DFT results

formula & symmetry & method & result \\
\hline
MgZnGaAl$_{3}$O$_{8}$ & R3m, #160 & MACE-MPA-0 (machine-learned potential) & conventional cell volume (hexagonal axes) 419.9 Å³; number of formula units Z 3 \\
CoPtCu & Imm2, #44 & DFT (r2SCAN) & conventional cell volume 77.04 Å³; number of formula units Z 2; volume per atom 12.84 Å³ \\
CsBr$_{2}$Cl & P6$_{3}$/mmc, #194 & HSE06+D3 & conventional cell volume 256.7 Å³; number of atoms in the cell 8; volume per atom 32.09 Å³ \\
orthorhombic NiGe & - & DFT-PBEsol & conventional cell volume 105.0 Å³; number of formula units Z 4 \\
SbPTeSe$_{2}$ & Cm, #8 & rVV10 & conventional cell volume (Z = 4) 566.4 Å³ \\
Na$_{6}$I$_{5}$Br & C2/m, #12 & r2SCAN+rVV10 & conventional cell volume (Z = 2) 756.5 Å³ \\
Ti$_{2}$Co$_{2}$Zn & P4/mbm, #127 & DFT (r2SCAN) & conventional cell volume (10 atoms) 134.7 Å³ \\
RhNbO$_{4}$ & I4$_{1}$md, #109 & PET-MAD-S 1.6 (machine-learned potential) & conventional cell volume (Z = 4) 269.1 Å³; volume per atom 11.21 Å³ \\